First-principles data

crystal & space group & functional & remark & result \\
\hline
Pb$_{2}$TiSnO$_{6}$ & R3m & HSE06 & - & net moment per formula unit 0.00 μB \\
Sr$_{2}$ZrRuO$_{6}$ & I4/m & AM05 & another spin order may be lower & total spin moment 1.96 μB per formula unit \\
Sc$_{8}$In & I4/mmm & r2SCAN & - & net magnetic moment 0.00 μB/formula unit \\
LuYCl$_{6}$ & Amm2 & r²SCAN+rVV10 & - & magnetic moment per formula unit 0.00 μB \\
Mn$_{2}$Pd$_{9}$Bi & P4/mmm & r2SCAN & the magnetic order is undecided & net magnetisation per formula unit 9.8 μ_B \\
In$_{2}$SnO$_{5}$ & P6$_{3}$/mmc & r²SCAN+rVV10 & - & total magnetic moment 0.00 μB/formula unit \\
RbVF$_{3}$ & P6$_{3}$/mmc & r²SCAN+rVV10 & - & net moment per formula unit 0.00 μB \\
AgAsS & Pnma & r²SCAN+D4 & - & magnetic moment per formula unit 0.00 μB \\
MnFe$_{5}$Sn$_{2}$Ge$_{2}$ & Cm & PBE & another spin order may be lower & magnetic moment 11.04 μB/formula unit \\
TcRhAl2 & Fm-3m & r2SCAN & the magnetic order is undecided & total magnetic moment 0.00 μB per formula unit \\
Ti6InGa & P-6m2 & PBEsol & - & magnetic moment 0.00 μB per formula unit \\
V$_{64}$CuAl$_{31}$C$_{32}$ & P$\bar{6}$m2 & r2SCAN & - & net magnetic moment 0.00 μB per formula unit \\
zinc-blende GaN & F$\bar{4}$3m & r2SCAN & - & magnetic moment 0.00 μB/formula unit \\
Co$_{2}$Ni$_{9}$Ir & P4/mmm & r2SCAN & - & net magnetic moment 11.51 μB/formula unit \\
GdCoSi$_{3}$ & Fmm2 & PBEsol+SOC & another spin order may be lower & net magnetisation per formula unit 6.82 μ_B \\
Ag$_{3}$SnGe$_{3}$SiP$_{6}$ & Fmm2 & r²SCAN+rVV10 & - & total magnetic moment 0.00 μB per formula unit \\
CoNi$_{2}$OsRh$_{2}$IrPt$_{3}$ & P4mm & r2SCAN & the magnetic order is undecided & magnetic moment 2.68 μB per formula unit \\
CsCl-type RbF & - & r2SCAN & - & total spin moment 0.00 μB/formula unit \\
ZrO(OH)2 & P21/c & r2SCAN & - & magnetic moment 0.00 μB/formula unit \\
CsSb$_{4}$O$_{6}$I & P6/mmm & r²SCAN+rVV10 & - & total magnetic moment 0.00 μB per formula unit \\
CaZnN & P4/nmm & r2SCAN & the magnetic order is undecided & total magnetic moment 0.15 μB/formula unit \\
YAlO$_{3}$ & Pnma & r2SCAN & - & magnetic moment 0.00 μB per formula unit \\
SrSn$_{3}$O$_{4}$ & P$\bar{6}$2c & r2SCAN & - & magnetic moment 0.00 μB per formula unit \\
FePt$_{5}$ & P4/mmm & r2SCAN & - & magnetic moment per formula unit 4.54 μB \\